First-principles data

Cu2AsCl6 [#15] / r2SCAN+U+rVV10 / zz component of the Cu electric-field-gradient tensor in its principal axis system -4.95 ×10²¹ V/m² / Cu quadrupolar asymmetry parameter ηQ 0.23 / magnitude of e²qQ/h at the Cu site 26.3 MHz / highest nuclear quadrupole resonance frequency of copper 13.3 MHz / zz component of the As electric-field-gradient tensor in its principal axis system -11.9 ×10²¹ V/m² / As quadrupolar asymmetry parameter ηQ 0.61
C10H14MnN8O2 [P-1] / r2SCAN+rVV10 / zz component of the Mn electric-field-gradient tensor in its principal axis system -1.65 ×10²¹ V/m² / Mn quadrupolar asymmetry parameter ηQ 0.58 / magnitude of e²qQ/h at the Mn site 13.1 MHz / highest nuclear quadrupole resonance frequency of manganese 3.72 MHz / zz component of the O electric-field-gradient tensor in its principal axis system -12.0 ×10²¹ V/m² / O quadrupolar asymmetry parameter ηQ 0.69